First-principles data

DFT-r2SCAN gives CaLaBiFeO<sub>6</sub> (space group Pc) a convex hull distance ΔE<sub>hull</sub> of 93 meV/atom, a cohesive energy of 5.32 eV/atom, an electronic density of states at the Fermi level N(E<sub>F</sub>) of 0.07 per eV per atom, a γ<sub>band</sub> of 1.6 mJ/(mol K²), a mass density of 6.71 g/cm3 and a DFT+SOC formation energy of -2.276 eV/atom.
DFT-r2SCAN gives LaNiGa (space group C2/m) a convex hull distance ΔE<sub>hull</sub> of 9 meV/atom, a cohesive energy of 4.41 eV/atom, an electronic density of states at the Fermi level N(E<sub>F</sub>) of 0.50 per eV per atom, a γ<sub>band</sub> of 3.54 mJ/(mol K²) and a mass density of 7.19 g/cm3.
DFT-r2SCAN gives Zr<sub>3</sub>PdPt<sub>2</sub>ZnGa<sub>2</sub> (space group Amm2) a convex hull distance ΔE<sub>hull</sub> of 0.0 meV/atom, a cohesive energy of 5.35 eV/atom, an electronic density of states at the Fermi level N(E<sub>F</sub>) of 0.32 per eV per atom, a γ<sub>band</sub> of 6.84 mJ/(mol K²), a mass density of 10.32 g/cm3 and a DFT+SOC formation energy of -0.940 eV/atom.
DFT-r2SCAN predicts that Sr<sub>3</sub>Cu<sub>2</sub>Zn<sub>4</sub> (space group C2/m) has a convex hull distance ΔE<sub>hull</sub> of 44 meV/atom, a cohesive energy of 2.27 eV/atom, an electronic density of states at the Fermi level N(E<sub>F</sub>) of 0.66 per eV per atom, a γ<sub>band</sub> of 13.95 mJ/(mol K²) and a mass density of 5.07 g/cm3.
DFT-r2SCAN gives BaZn<sub>11</sub> (space group I4<sub>1</sub>/amd) a convex hull distance ΔE<sub>hull</sub> of 29 meV/atom, a cohesive energy of 1.71 eV/atom, an electronic density of states at the Fermi level N(E<sub>F</sub>) of 0.18 per eV per atom, a γ<sub>band</sub> of 5.0 mJ/(mol K²) and a mass density of 7.19 g/cm3.
DFT-r2SCAN predicts that YFe<sub>12</sub>B<sub>6</sub> (space group R-3m) has a convex hull distance ΔE<sub>hull</sub> of 73 meV/atom, a cohesive energy of 5.31 eV/atom, an electronic density of states at the Fermi level N(E<sub>F</sub>) of 0.56 per eV per atom, a γ<sub>band</sub> of 25.1 mJ/(mol K²) and a mass density of 6.90 g/cm3.
DFT-r2SCAN predicts that Mg<sub>8</sub>In<sub>2</sub>Sb (space group C2/m) has a convex hull distance ΔE<sub>hull</sub> of 92 meV/atom, a cohesive energy of 2.02 eV/atom, an electronic density of states at the Fermi level N(E<sub>F</sub>) of 0.40 per eV per atom, a γ<sub>band</sub> of 10.4 mJ/(mol K²), a mass density of 3.64 g/cm3 and a DFT+SOC formation energy of -0.107 eV/atom.
DFT-r2SCAN gives TaNi<sub>14</sub>Sn (space group P4/mmm) a convex hull distance ΔE<sub>hull</sub> of 54 meV/atom, a cohesive energy of 4.84 eV/atom, an electronic density of states at the Fermi level N(E<sub>F</sub>) of 1.07 per eV per atom, a γ<sub>band</sub> of 40.3 mJ/(mol K²), a mass density of 10.19 g/cm3 and a DFT+SOC formation energy of -0.069 eV/atom.
DFT-r2SCAN gives Au<sub>2</sub>AgAl (space group P4/mmm) a convex hull distance ΔE<sub>hull</sub> of 13 meV/atom, a cohesive energy of 3.57 eV/atom, an electronic density of states at the Fermi level N(E<sub>F</sub>) of 0.25 per eV per atom, a γ<sub>band</sub> of 2.32 mJ/(mol K²), a mass density of 13.17 g/cm3 and a DFT+SOC formation energy of -0.255 eV/atom.
DFT-r2SCAN gives Sr<sub>2</sub>Zn<sub>4</sub>In<sub>3</sub>Al (space group P-4m2) a convex hull distance ΔE<sub>hull</sub> of 60 meV/atom, a cohesive energy of 2.37 eV/atom, an electronic density of states at the Fermi level N(E<sub>F</sub>) of 0.37 per eV per atom, a γ<sub>band</sub> of 8.6 mJ/(mol K²) and a mass density of 5.83 g/cm3.
r2SCAN+rVV10 gives CsYPtTe3 (space group P21/m) a convex hull distance ΔE<sub>hull</sub> of 83 meV/atom, a cohesive energy of 4.29 eV/atom, an electronic density of states at the Fermi level N(E<sub>F</sub>) of 0.04 per eV per atom, a γ<sub>band</sub> of 0.60 mJ/(mol K²), a mass density of 6.41 g/cm3 and a DFT+SOC formation energy of -1.142 eV/atom.
DFT-r2SCAN predicts that Cu5Zn2Al2 (space group C2/m) has a convex hull distance ΔE<sub>hull</sub> of 32 meV/atom, a cohesive energy of 3.45 eV/atom, an electronic density of states at the Fermi level N(E<sub>F</sub>) of 0.20 per eV per atom, a γ<sub>band</sub> of 4.32 mJ/(mol K²) and a mass density of 7.42 g/cm3.
r2SCAN+rVV10 predicts that Ba<sub>6</sub>RhN<sub>2</sub> (space group C2/m) has a convex hull distance ΔE<sub>hull</sub> of 18 meV/atom, a cohesive energy of 3.67 eV/atom, an electronic density of states at the Fermi level N(E<sub>F</sub>) of 0.39 per eV per atom, a γ<sub>band</sub> of 8.28 mJ/(mol K²) and a mass density of 4.74 g/cm3.
DFT-r2SCAN gives Mg<sub>16</sub>ZnAl<sub>12</sub> (space group I-43m) a convex hull distance ΔE<sub>hull</sub> of 31 meV/atom, a cohesive energy of 2.47 eV/atom, an electronic density of states at the Fermi level N(E<sub>F</sub>) of 0.29 per eV per atom, a γ<sub>band</sub> of 20.0 mJ/(mol K²) and a mass density of 2.27 g/cm3.
DFT-r2SCAN gives Pd<sub>3</sub>Ag<sub>4</sub>Au<sub>2</sub> (space group C2/m) a convex hull distance ΔE<sub>hull</sub> of 8 meV/atom, a cohesive energy of 3.51 eV/atom, an electronic density of states at the Fermi level N(E<sub>F</sub>) of 0.24 per eV per atom, a γ<sub>band</sub> of 5.13 mJ/(mol K²), a mass density of 12.83 g/cm3 and a DFT+SOC formation energy of -0.104 eV/atom.
DFT-r2SCAN predicts that ScRu<sub>3</sub>Sn<sub>2</sub> (space group P-3m1) has a convex hull distance ΔE<sub>hull</sub> of 0.0 meV/atom, a cohesive energy of 5.35 eV/atom, an electronic density of states at the Fermi level N(E<sub>F</sub>) of 0.29 per eV per atom, a γ<sub>band</sub> of 4.08 mJ/(mol K²), a mass density of 9.97 g/cm3 and a DFT+SOC formation energy of -0.441 eV/atom.
DFT-r2SCAN predicts that Cs<sub>2</sub>CmNb<sub>2</sub>O<sub>7</sub> (space group Cmcm) has a convex hull distance ΔE<sub>hull</sub> of 29 meV/atom, a cohesive energy of 5.97 eV/atom, an electronic density of states at the Fermi level N(E<sub>F</sub>) of 0.08 per eV per atom, a γ<sub>band</sub> of 0.22 ×10⁻⁴ k_B/K per atom, a mass density of 6.94 g/cm3 and a total magnetic moment of 0.00 μB per formula unit.
DFT-r2SCAN gives K<sub>3</sub>AgCd<sub>2</sub>F<sub>9</sub> (space group P-3m1) a convex hull distance ΔE<sub>hull</sub> of 47 meV/atom, a cohesive energy of 3.47 eV/atom, an electronic density of states at the Fermi level N(E<sub>F</sub>) of 0.18 per eV per atom, a γ<sub>band</sub> of 6.1 mJ/(mol K²) and a mass density of 4.11 g/cm3.
DFT-r2SCAN gives LaGa3Ge (space group Cmcm) a convex hull distance ΔE<sub>hull</sub> of 97 meV/atom, a cohesive energy of 3.71 eV/atom, an electronic density of states at the Fermi level N(E<sub>F</sub>) of 0.37 per eV per atom, a γ<sub>band</sub> of 4.35 mJ/(mol K²) and a mass density of 6.65 g/cm3.
r2SCAN+rVV10 gives AgSe (space group Cmcm) a convex hull distance ΔE<sub>hull</sub> of 65 meV/atom, a cohesive energy of 2.98 eV/atom, an electronic density of states at the Fermi level N(E<sub>F</sub>) of 0.34 per eV per atom, a γ<sub>band</sub> of 1.58 mJ/(mol K²) and a mass density of 6.35 g/cm3.
DFT-r2SCAN gives Mo<sub>7</sub>Mn (space group R-3m) a convex hull distance ΔE<sub>hull</sub> of 52 meV/atom, a cohesive energy of 5.28 eV/atom, an electronic density of states at the Fermi level N(E<sub>F</sub>) of 0.62 per eV per atom, a γ<sub>band</sub> of 11.60 mJ/(mol K²) and a mass density of 9.78 g/cm3.
r2SCAN+rVV10 predicts that BiSb<sub>4</sub>S<sub>8</sub> (space group F-43m) has a convex hull distance ΔE<sub>hull</sub> of 155 meV/atom, a cohesive energy of 3.13 eV/atom, an electronic density of states at the Fermi level N(E<sub>F</sub>) of 0.72 per eV per atom, a γ<sub>band</sub> of 22.2 mJ/(mol K²), a mass density of 4.35 g/cm3 and a DFT+SOC formation energy of -0.147 eV/atom.
DFT-r2SCAN predicts that ScZr2InB (space group P4/mmm) has a convex hull distance ΔE<sub>hull</sub> of 58 meV/atom, a cohesive energy of 5.32 eV/atom, an electronic density of states at the Fermi level N(E<sub>F</sub>) of 0.49 per eV per atom, a γ<sub>band</sub> of 5.80 mJ/(mol K²) and a mass density of 5.81 g/cm3.
DFT-r2SCAN gives Gd2Ni17 (space group P63/mmc) a convex hull distance ΔE<sub>hull</sub> of 15 meV/atom, a cohesive energy of 4.74 eV/atom, an electronic density of states at the Fermi level N(E<sub>F</sub>) of 1.00 per eV per atom, a γ<sub>band</sub> of 44.6 mJ/(mol K²) and a mass density of 9.32 g/cm3. In the lab, it shows a density of 8.796 g/cm³ (from lattice constants).